First-principles data

According to PBEsol, MgPd5Al4 (P4/mmm, #123) (-3% isotropic strain within the (100) plane) has a volume of 14.2 Å³ per atom.

According to PBEsol, Cr4InAlC2 (P-6m2, #187) has a lowest optical phonon at the zone centre (negative if imaginary) of 80.21 cm⁻¹.

At the r2SCAN+rVV10 level, ScRhP (Pnma, #62) shows a ratio of the second-greatest to the greatest of the three principal plasma energies of 0.98, a share of sunlight that a flat surface absorbs of 52 %, a transmittance of daylight through a film 10 nm thick of 27 %, a plasmonic quality −ε1/ε2 at 633 nm of 0.00, a reflectance at 633 nm of 48 % and a contrast of the reflectance between polarisations at 633 nm of 3 points.

According to r2SCAN+SOC, MnF4 (I41md, #109) has an orbital moments (spins along c, Mn) of -0.020 μB.

At the r2SCAN level, K2Ba2GaGe2 (R-3m, #166) shows a density of 3.58 g/cm³, an energy above competing phases of 111 meV/atom, a cohesive energy of 2.71 eV/atom and a states at Fermi level of 0.40 per eV per atom.

According to r2SCAN, ordered PtSb0.75As0.25 (P-6m2, #187) has a permittivity at 633 nm (ε1) of -16 and a permittivity at 633 nm (ε2) of 18.

According to SCAN+rVV10, a free-standing 2D crystal of ordered In0.5Ga0.5Se (C2/m, #12) (1 ML) has a surface ionization energy of 6.01 eV.

According to r2SCAN+rVV10, P4/mmm Ba2Nb5O9(001) on I-42d CuPN2(101) (remark: this method failed a lab check: work of separation) has a work of separation of 2.13 J/m².

According to HSE06, Sr6Ru3O14 (P3, #143) has an electron effective mass of 15.00 electron masses.

At the r2SCAN+rVV10 with HSE06 band edges level, Se replacing S in Rb2S2 (P-62m, #189) (4h site at (1/3, 2/3, 0.18), under growth conditions most favorable to the defect) (remark: further charges may be stable) shows a formation energy with Fermi level at valence band top (charge 0) of 0.12 eV.

At the r2SCAN level, Sr3Pt8Ag (R3m, #160) shows a permittivity at 633 nm (ε1) of -8.5 and a permittivity at 633 nm (ε2) of 20.

At the r2SCAN level, LiSiB (P63mc, #186) shows a bulk modulus of 119 GPa.

At the r2SCAN level, Mg7Si2Bi2 (R-3m, #166) shows a computed band gap of 0.53 eV.

According to EAM (force field), CoPd4Ni3 (P3m1, #156) (remark: without LO-TO splitting) has a highest zone-center phonon of 293 cm⁻¹.

According to r2SCAN, the (110) face of NbV (Pm-3m, #221) has a work function of 4.52 eV.

At the HSE06 level, the Ba-Sc pair (Ba_Hf–Sc_Hf) in baddeleyite-type HfO2 shows a metastable transition level above valence band (-2/-3) of 2.09 eV and a metastable transition level below conduction band (-2/-3) of 3.60 eV.

According to r2SCAN, CrPd2Ag (P4/mmm) has a resistivity times mean free path along worst axis of 13.1 ×10⁻¹⁶ Ω m².

According to r2SCAN+rVV10, Tl3ScPu3S8 (R-3m, #166) has a volume of 27.2 Å³ per atom.

At the r2SCAN+SOC level, p-type conduction in BiS2 (C2/m, #12) (remark: The undoped crystal's own electrons and holes change the coefficient by 10 μV/K or more up to 10¹⁸ per cm³ at 900 K, and the second set's often at heavier doping and lower temperature too. Those values hang on the gap, and on giving electrons and holes the same relaxation time. r2SCAN usually makes a gap too narrow. HSE06 gives these bands a gap of 1.23 eV) shows a Seebeck coefficient at 900 K (doping 1e+18 per cm³) of 512 μV/K, a Seebeck coefficient at 900 K (doping 1e+19 per cm³) of 508 μV/K, a Seebeck coefficient at 900 K (doping 1e+20 per cm³) of 315 μV/K and a Seebeck coefficient at 900 K (doping 1e+21 per cm³) of 135 μV/K.

According to r2SCAN and r2SCAN+rVV10, TeSe2 (P21, #4) has an electronic permittivity of 11.4, an ionic permittivity of 4.81, a refractive index of 3.38, a birefringence of 1.003, a reflectance below the gap of 0.295 and an electronic polarisability of 17.3 Å³ per formula unit.

At the r2SCAN+U level, Sr3Fe2OsO9 (P-3m1, #164) shows a plasma frequency of 1.33 eV, a rms Fermi velocity of 1.66 ×10⁵ m/s, a resistivity times mean free path of 48.3 ×10⁻¹⁶ Ω m², a lowest plasma frequency of 0.06 eV, a highest plasma frequency of 1.62 eV and a resistivity times mean free path along best axis of 32.2 ×10⁻¹⁶ Ω m².

According to r2SCAN with HSE06 band edges, a vacant H site in Na2Ca3B5O8(SO4)2(OH)2Cl (C2/c, #15) has a transition level above valence band (+1/0) of 2.09 eV, a transition level below conduction band (+1/0) of 5.41 eV, a transition level above valence band (0/-1) of 2.56 eV and a transition level below conduction band (0/-1) of 4.95 eV.

According to r2SCAN, SnGe4Si (P3m1, #156) has a lowest optical phonon at the zone centre (negative if imaginary) of 50.53 cm⁻¹, a mean lattice thermal conductivity at 300 K of 28.80 W/(m K), a lattice thermal conductivity across the c axis at 300 K of 31.96 W/(m K), a lattice thermal conductivity along the c axis at 300 K of 22.50 W/(m K) and a mean lattice thermal conductivity at 300 K with a single isotope of each element of 32.64 W/(m K).

According to HSEsol, Ni2Se (Cmcm, #63) has a computed band gap of 0.00 eV.